We ran r2SCAN+rVV10 with HSE06 band edges on cubic lanthanum oxide (110) on top of antimony selenide (100) and found that its valence band offset E_v(La2O3) − E_v(Sb2Se3) is -1.60 eV and its conduction band offset E_c(La2O3) − E_c(Sb2Se3) is 1.97 eV.

We ran PBEsol on B4 Hf2 Hg3 Ti1 (P-3m1) and found that its bulk modulus B_0 is 148 GPa.